Simulation summary

Task: estimate the r2SCAN meta-GGA result for tetragonal Fe₂CoPt₄Cu (No. 99) (remark: metallic, and in good metals electrons carry most of the heat).
Answer: Pugh's ratio B/G 2.52, longitudinal sound velocity v_L 4.67 km/s, transverse wave speed c_T 2.38 km/s, mean sound speed 2.67 km/s, Debye characteristic temperature 332 K and minimum lattice contribution to the thermal conductivity 0.92 W m-1 K-1

Q: What does r2SCAN meta-GGA give for CrVO4-type AlPO₄?
A: The density of states effective mass for electrons is 0.45 m0, the N_C (300 K) is 7.7e+18 cm⁻³, the energy separation between the two lowest conduction bands is 2.64 eV, the effective mass of holes is 2.1 m0, the density-of-states mass m_d* for holes is 2.9 m0 and the N_v at room temperature is 1.2e+20 cm⁻³.

Task: estimate the HSE06 + SOC result for free holes in trigonal Na₂BaMg(PO₄)₂ (No. 147).
Answer: 300 K Seebeck coefficient when doped to 1e+18 carriers per cubic centimeter 771 μV/K, 300 K Seebeck coefficient when doped to 1e+19 carriers per cubic centimeter 573 μV/K, 300 K Seebeck coefficient when doped to 1e+20 carriers per cubic centimeter 376 μV/K and 300 K Seebeck coefficient when doped to 1e+21 carriers per cubic centimeter 193 μV/K

Q: What does r2SCAN+U give for monoclinic Sr₂La₆Cu₃IrO₁₆ (No. 12)?
A: The ⟨q_Bader⟩(Sr) is 1.58 e, the ⟨q_Bader⟩(La) is 2.11 e, the ⟨q_Bader⟩(Cu) is 1.17 e, the ⟨q_Bader⟩(Ir) is 1.69 e and the ⟨q_Bader⟩(O) is -1.31 e.

Q: What does r2SCAN meta-GGA give for orthorhombic Sr₂Ni₅Cu₅ (No. 47)?
A: The mean atomic volume is 14.7 Å3/atom.

Q: What does DFT (PBEsol) give for Co6Sn5Al (Cmmm) (+3.6% biaxial strain in the (010) plane, other dimensions held)?
A: The calculated band gap is 0.00 eV.

Q: What does r2SCAN with HSE06 band edges give for Li on Mg's site in CaMgSi (Pnma) (in the growth that favours it most)?
A: The formation energy for E_F in the middle of the band gap is -0.11 eV.

Q: What does r2SCAN+rVV10 give for orthorhombic LaSnBi₃ (No. 57)?
A: The total DOS at the Fermi energy calculated with SOC is 0.41 per eV per atom.

Q: What does HSE06 hybrid DFT give for Mg3ZnGe2O8 (R-3m) (on the lattice of Mg3ZnSi2O8)?
A: The calculated direct gap E_g,dir is 4.860 eV.

Q: What does r2SCAN meta-GGA give for the (112̄0) surface plane of hexagonal Mg₄Pt₂InAl (No. 187) (thickness t = 9.0 Å)?
A: The average DOS within approximately ±0.2 eV of the Fermi level is 0.421 states/eV per atom.

Q: What does r2SCAN with HSE06 band edges give for Zn on As's site in Cu6Zn3As4S12 (R3) (site 9b at 0.16 0.12 1.0)?
A: The E(0/-1) - E_VBM is 0.07 eV and the E_CBM - E(0/-1) is 1.57 eV.

Task: estimate the HSE06 hybrid DFT result for monoclinic Cs₃CeEr₂S₆ (No. 12) (remark: 4f levels left out).
Answer: calculated band gap 2.79 eV